Within PET-OMat-S (machine-learned potential), Y2ScGaAl2N6 [C2] is found to have a volume of the unit cell of 275.3 Å³ and a number of formula units Z of 2.

KCoSe2 [R3m] was studied in HSE06, where its unit cell volume (hexagonal axes) equals 254.7 Å³ and its number of formula units Z equals 3.

Within r2SCAN+D3(BJ), HfSnS4 [P-3m1] is found to have a unit-cell volume (6 atoms) of 136.0 Å³.

Rh6Pd2Zn6Te [P-4m2] was studied in r²SCAN, where its conventional cell volume equals 217.5 Å³ and its number of atoms in the cell equals 15.

PuNi3-type PrNi3 was studied in r²SCAN, where its conventional cell volume (hexagonal axes) equals 536.8 Å³ and its number of formula units Z equals 9.

SrCu2(BO3)2 [I-42m] was studied in r²SCAN, where its conventional cell volume (44 atoms) equals 541.2 Å³ and its volume per atom equals 12.30 Å³.

Within SOGGA, BeCu2GeSe4 [I-42m] is found to have a volume of the conventional unit cell (16 atoms) of 316.0 Å³.

Sr2SnSb2 [P4/mbm] was studied in PET-OMAD-S (machine-learned potential), where its conventional cell volume (10 atoms) equals 313.4 Å³ and its volume per atom equals 31.34 Å³.

Within r²SCAN, Na6Cl5F [C2/m] is found to have a volume of the unit cell of 489.4 Å³, a number of atoms in the cell of 24 and a volume per atom of 20.39 Å³.

Within r2SCAN+U, KCoMn2O6 [Cmcm] is found to have a conventional cell volume (40 atoms) of 534.8 Å³.

Al [Fm-3m] was studied in SevenNet-l3i5 (machine-learned potential), where its conventional cell volume (4 atoms) equals 65.87 Å³.

Within PET-OMAD-S (machine-learned potential), TaTiN2 [P321] is found to have a cell volume V (12 atoms) of 128.8 Å³ and a volume per atom of 10.74 Å³.